Task: estimate the r²SCAN result for In6AsP3Sb2 (P1).
Answer: density 5.235 g/cc, mean nearest-neighbor separation 2.611 Å, unit-cell edge length a 7.532 Å, unit-cell edge length b 7.533 Å, lattice constant c 7.534 Å and In-site bond length averaged over the 4 nearest neighbours 2.667 Å

Q: What does r²SCAN with HSE06 band edges give for Ti_Y in orthorhombic TiY2O5 (site 4c at 0.14 0.25 0.56)?
A: The ZPL (h⁺ capture at q = 0) is 3.75 eV, the relaxation energy E_rel (hole capture, initial charge 0) is 1.10 eV, the avg. phonon energy (h⁺ capture at q = 0) is 61 meV, the lower bound on the Huang–Rhys factor S for hole capture in charge state 0 is 18.0, the classical barrier height Eb for nonradiative h⁺ capture at q = 0 is 1.59 eV and the emission peak energy for radiative hole capture in charge state 0 is 2.65 eV.